Calculations on orthorhombic Sr(N3)2 (Fddd, orthorhombic) with r2SCAN yield a mean Bader charge (Sr) of 1.67 e and a mean Bader charge (N) of -0.28 e.